First-principles data

formula; space group; functional; result
In2GeSe; No. 122; HSE06+D3; "cell volume 455.0 Å³; number of atoms in the cell 16"
strontium copper oxide (SrCu2O2); No. 141; MACE-MPA-0 (machine-learned potential); "cell volume 301.5 Å³; number of formula units Z 4"
bismuth scandium telluride (BiScTe3); No. 160; r2SCAN+rVV10; cell volume (hexagonal axes, Z = 3) 484.1 Å³
HfTaWMo intermetallic; No. 35; r2SCAN meta-GGA; "cell volume 139.5 Å³; number of atoms in the cell 8"